Calculated properties

| crystal | space group | system | theory | result |
|---|---|---|---|---|
| tetragonal lanthanum palladium gallium silicide (La2Pd3GaSi4) | No. 115 | - | r2SCAN | absorption cross section per unit volume of a small sphere in water from 400 to 700 nm 16 μm²/μm³; absorption cross section per unit volume of a small sphere in water from 700 to 1350 nm 6.9 μm²/μm³ |
| tetragonal LaRu2Si2N | No. 139 | Ge_{Si} defect, 5.56% Ge doping | r2SCAN | unit-cell edge length a 4.102 angstrom; lattice parameter c 11.48 angstrom; mean dopant–nearest-neighbour distance 1.855 angstrom; volumetric strain based on volume per atom 0.439 % |